First-principles data

r2SCAN with the coupling to phonons gives GaHf₄C₂ (Cmcm) a r2SCAN Sommerfeld coefficient of 9.53 mJ/(mol K²).